{"compound": "tetragonal RbPbI2Br", "space_group": "P4/mmm", "method": "PBE+D3", "unit cell volume [Å³]": 237.1, "number of formula units Z": 1}
{"compound": "Ge9As2Te9", "space_group": "Cm", "method": "r2SCAN+rVV10", "cell volume V [Å³]": 1065, "number of atoms in the cell": 40}
{"compound": "cubic Cs4ClF3", "space_group": "Pm-3m", "method": "PBEsol", "volume of the conventional unit cell [Å³]": 250.1, "number of formula units Z": 1}
{"compound": "MnP-type nickel germanide", "method": "PET-MAD-S 1.6 (machine-learned potential)", "conventional cell volume (Z = 4) [Å³]": 106.4, "volume per atom [Å³]": 13.30}
{"compound": "orthorhombic GeSi2O6", "space_group": "C222", "method": "PBE", "volume of the unit cell [Å³]": 270.5, "number of atoms in the cell": 18}
{"compound": "orthorhombic Re4TcC3", "space_group": "Cmcm", "method": "r2SCAN", "unit cell volume [Å³]": 714.9, "number of formula units Z": 8}
{"compound": "orthorhombic HfRuGe2", "space_group": "Pbam", "method": "PBEsol", "unit cell volume (Z = 12) [Å³]": 760.8}
{"compound": "rhombohedral BaLa2HfO6", "space_group": "R3", "method": "SevenNet-0 (machine-learned potential)", "cell volume V (hexagonal axes) [Å³]": 518.9, "number of atoms in the cell": 30, "volume per atom [Å³]": 17.30}
{"compound": "monoclinic Pb2Ge3Si3", "space_group": "Pm", "method": "HSE06", "volume of the conventional unit cell [Å³]": 203.3, "number of formula units Z": 1, "volume per atom [Å³]": 25.42}
{"compound": "cubic Laves phase ScIr2", "method": "optB86b-vdW", "unit-cell volume [Å³]": 399.1, "number of formula units Z": 8, "volume per atom [Å³]": 16.63}
{"compound": "tetragonal Ba2ScTaO6", "space_group": "P4/mmm", "method": "LDA", "cell volume (Z = 1) [Å³]": 134.2, "volume per atom [Å³]": 13.42}
{"compound": "triclinic KNiGa3O6", "space_group": "P-1", "method": "PBE+U", "conventional cell volume (Z = 2) [Å³]": 381.9}